Simulation summary

Crystal; Functional; Spacing [Å]
Co (0001)/TiO2 (100) (rutile structure); r2SCAN+rVV10; 1.46
Cu (111)/BaSO4 (001) (baryte structure); r2SCAN+rVV10; 2.31
Tl(0001) on LaGaO3(010) (orthorhombic perovskite structure); r2SCAN+rVV10; 1.93
Ru(0001) on HfC(110) (rock salt structure); r2SCAN+rVV10; 1.64
Ir(111) on YTaO4(010) (M′-fergusonite structure); r2SCAN+rVV10; 2.11
Ta (110)/ZrO2 (100) (polar orthorhombic hafnia structure); r2SCAN+rVV10; 1.35
Cr(110) on SrHfO3(001) (orthorhombic perovskite structure); r2SCAN+rVV10; 1.40
Ni (111)/Nb2O5 (110) (B-type pentoxide structure); r2SCAN+rVV10; 1.73
NiAl (110)/Na2O (111) (antifluorite structure); r2SCAN+rVV10; 2.95
Cr (110)/BeAl2O4 (100) (olivine structure); r2SCAN+rVV10; 1.67
Cr (110)/ZrSiO4 (101) (zircon structure); r2SCAN+rVV10; 1.95
Ir (111)/PtSi (011) (MnP structure); r2SCAN+rVV10; 1.80
Bi (0001)/ZrSiO4 (101) (zircon structure); r2SCAN+rVV10; 2.65
Ir (001)/CaCO3 (10−14) (calcite structure); r2SCAN+rVV10; 2.15
V (110)/HfO2 (001) (baddeleyite structure); r2SCAN+rVV10; 1.30
In (101)/LaGaO3 (100) (orthorhombic perovskite structure); r2SCAN+rVV10; 2.25
Ru (0001)/CaMoO4 (001) (scheelite structure); r2SCAN+rVV10; 1.89
In(101) on HfO2(210) (polar orthorhombic hafnia structure); r2SCAN+rVV10; 2.10
Cd (0001)/Al2O3 (11−20) (corundum structure); r2SCAN+rVV10; 2.44
Tl(0001) on In2O3(110) (bixbyite structure); r2SCAN+rVV10; 2.39
Co (0001)/SiO2 (001) (α-cristobalite structure); r2SCAN+rVV10; 1.55
CuZn (110)/ZrO2-terminated BaZrO3 (001) (cubic perovskite structure); r2SCAN+rVV10; 2.47
Cu(111) on ZrO2(001) (baddeleyite structure); r2SCAN+rVV10; 1.72
Cu3Au(111) on ZrO2(101) (tetragonal zirconia structure); r2SCAN+rVV10; 2.06
Fe (110)/TiSi2 (111) (C49 structure); r2SCAN+rVV10; 1.66
Ru (0001)/W2C (101) (ζ-Fe2N structure); r2SCAN+rVV10; 1.86
Ba (110)/BeO (10−10) (wurtzite structure); r2SCAN+rVV10; 2.60
Mo (110)/Ga2O3 (100) (β-gallia structure); r2SCAN+rVV10; 1.43
Al3Sc (111)/ReB2 (10−10) (rhenium diboride structure); r2SCAN+rVV10; 1.92
Re (0001)/Y2SiO5 (001) (X2 oxyorthosilicate structure); r2SCAN+rVV10; 1.51
Ir (111)/LaPO4 (010) (monazite structure); r2SCAN+rVV10; 2.17
Au (001)/SnO2 (100) (rutile structure); r2SCAN+rVV10; 2.06